{"formula": "monoclinic PtSi2", "sg": "C2/m", "xc": "LAK", "electronic density of states near the Fermi level (within about 0.2 eV) [states/eV per atom]": 0.180}